formula & space group & method & result \\
\hline
Co1 Hf2 Ni2 Si4 & Imm2 & PET-MAD-S 1.6 (machine-learned potential) & unit cell volume 275.2 Å³; number of atoms in the cell 18; volume per atom 15.29 Å³ \\
Ir1 S8 Ti4 & C2/m & DFT-r2SCAN & volume of the unit cell 458.1 Å³; number of atoms in the cell 26 \\
YScAsTe & R3m & LAK & unit cell volume (hexagonal axes, Z = 3) 310.4 Å³; volume per atom 25.87 Å³ \\
Bi1 Hf1 Zr1 & I4mm & r²SCAN+SOC & volume of the conventional unit cell (6 atoms) 138.9 Å³ \\
Mo1 O8 V3 & C2/m & DFT-PBEsol & unit-cell volume 239.1 Å³; number of atoms in the cell 24; volume per atom 9.963 Å³ \\
manganese disilicide & P6$_{4}$22 & DFT-HSE06 & unit cell volume (9 atoms) 102.7 Å³ \\
Fe1 H6 Lu1 Ni1 & F$\bar{4}$3m & DFT-r2SCAN & cell volume V (36 atoms) 263.9 Å³ \\
CdGeTeO6 & P312 & DFT-HSE06 & unit cell volume (Z = 1) 107.9 Å³; volume per atom 11.99 Å³ \\
BaTiO & P-1 & DFT-r2SCAN & conventional cell volume 1359 Å³; number of formula units Z 18; volume per atom 25.16 Å³ \\
Ag3 Cu2 Ni1 Sn2 & R3m & DFT-PBEsol & volume of the unit cell (hexagonal axes) 382.7 Å³; number of atoms in the cell 24 \\
Cu2 In1 & Cmcm & DFT-PBEsol & unit cell volume (Z = 4) 176.6 Å³ \\
Al1 Ir2 Zn1 & P4/mmm & DFT-r2SCAN & volume of the unit cell 53.76 Å³; number of atoms in the cell 4 \\
Hg2 S1 Se1 & P4/mmm & rVV10 & volume of the unit cell 95.33 Å³; number of formula units Z 1 \\
Ca2CoZnO2S2 & P3m1 & DFT-r2SCAN & unit-cell volume (8 atoms) 136.4 Å³ \\
Br12 Na2 Sn5 & C2/m & r²SCAN+rVV10 & unit-cell volume (Z = 2) 1275 Å³ \\
Sn8O8(TeO4)(SO4)7 & C2 & r²SCANh & unit-cell volume (112 atoms) 1503 Å³; volume per atom 13.42 Å³ \\